Task: estimate the r²SCAN result for Ca5Bi3O (space group P63/mcm, #193) (remark: the magnetic order is undecided).
Answer: net magnetisation 0.4 μB per formula unit

Q: What does GGA-PBE give for beta-ThAs2?
A: The net magnetisation is 0.00 μB per formula unit.

Task: estimate the r2SCAN+rVV10 result for Y10O10Te3SCl2 (space group R3m, #160).
Answer: net magnetisation 0.00 μB per formula unit

Task: estimate the r2SCAN+rVV10 result for MgAuScSiS4 (space group P-1, #2).
Answer: net magnetisation 0.00 μB per formula unit

Task: estimate the r2SCAN+rVV10 result for Li2MgSn (space group F-43m).
Answer: net magnetisation 0.00 μB per formula unit

Q: What does r²SCAN give for RuOs2Ir (space group P-6m2, #187)?
A: The net magnetisation is 0.00 μB per formula unit.

Task: estimate the DFT-LDA result for CoPt2Ni (space group P3m1, #156) (remark: another spin order may be lower).
Answer: net magnetisation 3.16 μB per formula unit

Q: What does r2SCAN+U give for Cu3PdO4 (space group Fmmm, #69)?
A: The net magnetisation is 0.00 μB per formula unit.